Simulation summary

- rutile-type ruthenium(IV) oxide, under biaxial strain of -1.5% in the (001) plane: r²SCAN+SOC calculated band gap 0.00 eV [observed: unstrained RuO2 (rutile, P42/mnm): band gap 0 eV (metallic, no gap)]